Computed values

Ti4Co2Ni3 (C2/m, no. 12) by r2SCAN meta-GGA => net magnetic moment μ 0.02 μB per atom
BaFeP (P4/nmm, no. 129) by r2SCAN+rVV10 => net magnetic moment μ 0.00 μB per atom